Computed values

crystal & symmetry & case & method & result & expt. \\
\hline
SrIr$_{2}$ & Fd$\bar{3}$m, No. 227 & +3% (001) biaxial strain, out-of-plane dimension fixed & rVV10 & density of states within about 0.2 eV of the Fermi energy 1.090 states/eV per atom & - \\
Cs$_{3}$Sn$_{2}$I$_{2}$Cl$_{5}$ & I4/mmm, No. 139 & - & r²SCAN+rVV10 & calculated E$_{g}$^dir 1.43 eV & - \\
LiBiSe$_{2}$ & Fd$\bar{3}$m, No. 227 & - & r2SCAN & electronic contribution to the dielectric constant 10.60 & - \\
NaPbIF2 & P21/m & - & HSE06+D3 & net magnetization 0.00 μ_B/atom & - \\
Cu2MoRu & P4/mmm & on the lattice of Ti2MoRu & PBEsol+SOC & density of states within about 0.2 eV of the Fermi energy 1.010 states/eV per atom; ⟨v$_{F}$⟩ 3.302 10⁵ m/s & - \\
B2 ZrRu & - & under an applied pressure of 8 GPa & PBEsol & electron-phonon resistivity at 300 K 5.7 uOhm cm & - \\
Hg$_{3}$TeI$_{2}$ & P1, No. 1 & - & rev-vdW-DF2 & density ρ 7.59 g/cm^3; decomposition energy (negative if stable) 51 meV/atom & - \\
Sr$_{2}$(HSO$_{4}$)$_{2}$(SO$_{4}$) & P$\bar{1}$, No. 2 & - & r²SCAN+rVV10 & density ρ 3.37 g/cm^3; decomposition energy (negative if stable) 39 meV/atom; cohesive energy E$_{c}$ 4.72 eV/atom & - \\
lanthanum monobromide & P6$_{3}$/mmc, No. 194 & - & r²SCAN+rVV10 & net magnetization 0.00 μ_B/atom & - \\
Na3O(CN) & P4mm & - & HSE06+D3 & volume 14.5 Å3/atom & - \\
Pb2FeReO6 & Imma & - & r²SCAN+U & ΔH$_{f}$ -1.55 eV/atom & - \\
cubic dirubidium telluride & - & ε_[001] = -3%, uniaxial & r2SCAN & density ρ 3.203 g/cm^3; mean nearest-neighbour distance 3.692 angstrom; shortest Rb–X distance (X in the first shell) 3.692 angstrom; first-shell Rb bond distance (max.) 3.692 angstrom; average transverse strain 0.908 % & unstrained Rb2Te (phase not stated): density 3.62 g/cm³ (pycnometric) \\